Simulation summary

Formula & Symmetry & Case & Functional & Remark & Result \\
\hline
TlCaBiO4 & Imma & - & r²SCAN & - & mean Bader charge (Tl) 1.55 e; mean Bader charge (Ca) 1.59 e; mean Bader charge (Bi) 1.89 e; mean Bader charge (O) -1.26 e \\
RbNbB2O6 & Pmn21 & - & r²SCAN & signs depend on the cell's orientation & second-harmonic coefficient (d31) -1.06 pm/V; second-harmonic coefficient (d33) 0.90 pm/V; second-harmonic coefficient (d32) -0.07 pm/V \\
Pt6CuGa & P4/mmm & - & r²SCAN & - & states at the Fermi level per eV per atom of its element (Pt 5d) 0.96; states at the Fermi level per eV per atom of its element (Cu 3d) 0.49; states at the Fermi level per eV per atom of its element (Ga 4s) 0.31; states at the Fermi level per eV per atom of its element (Ga 4p) 0.14 \\
NdO$_{4}$Ta & C2/c & absolute temperature 600 K & r²SCAN & - & frequency below which heat is carried (50%) 70 cm-1; frequency below which heat is carried (90%) 389 cm-1 \\
O$_{8}$PuRbV$_{2}$ & C2/m & - & r2SCAN+U & - & field gradient Vzz (Rb) -3.38 ×10²¹ V/m²; field gradient's asymmetry (Rb) 0.21; quadrupole coupling size (Rb) 10.9 MHz; highest NQR line (Rb) 5.50 MHz; field gradient Vzz (V) -2.93 ×10²¹ V/m²; field gradient's asymmetry (V) 0.63 \\
Ag7Au3In2 & Cmmm & - & r²SCAN & - & interband ε2 (0.5 eV) 113; interband ε2 (0.75 eV) 55; interband ε2 (1 eV) 32; interband ε2 (1.25 eV) 17; interband ε2 (1.5 eV) 12; interband ε2 (2 eV) 6.9 \\
SrCuAl2Si & I4mm & - & r²SCAN & - & interband ε2 (0.5 eV) 37; interband ε2 (0.75 eV) 22; interband ε2 (1 eV) 16; interband ε2 (1.25 eV) 9.9; interband ε2 (1.5 eV) 12; interband ε2 (2 eV) 16 \\
Au$_{2}$Ni$_{4}$Si$_{7}$(010) surface & C2/m & Au2Ni4Si7 termination above Au2Ni4Si7 & r²SCAN & - & tensile surface stress averaged over directions 1.7 N/m \\
N$_{8}$Ti$_{7}$W & Fm-3m & - & r²SCAN & - & plasma frequency 5.97 eV; rms Fermi velocity 5.42 ×10⁵ m/s; resistivity times mean free path 7.94 ×10⁻¹⁶ Ω m² \\
ordered BeSiAs$_{1.5}$P$_{0.5}$ & C2 & - & HSE06+SOC & - & undoped conductivity over relaxation time (900 K) 0.00056 ×10¹⁸ per Ω m s \\
MgGa2SiSb4 & I-42m & - & DD-r2SCANH & - & computed smallest direct gap 0.849 eV \\
GaIrRhZn & F-43m & (110) in-plane biaxial strain of +1.5% & PBEsol & - & lowest optical phonon at the zone centre (negative if imaginary) 149.1 cm⁻¹ \\
cubic Y2O3 & Ia-3 & F on O's site next to a vacancy of Y & HSE06 & shallow levels aren't counted & lowest stable charge -2 e \\
Co$_{7}$Ni$_{3}$ & Amm2 & - & r²SCAN & - & elastic constant (C11) 293 GPa; elastic constant (C12) 161 GPa; elastic constant (C13) 190 GPa; elastic constant (C22) 299 GPa; elastic constant (C23) 187 GPa; elastic constant (C33) 288 GPa \\
AsPdS & P2$_{1}$3 & - & r²SCAN & - & wavelength (dip in reflectance) 540 nm; reflectance (dip in reflectance) 36 % \\
AsBaPd$_{2}$Sb & I4/mmm & [001]–[110] shear strain: +2.25% & r²SCAN & - & density of states within about 0.2 eV of the Fermi level 0.396 states/eV per atom; energy relative to the unstrained cell 1.518 meV/atom; shear stress 0.936 GPa \\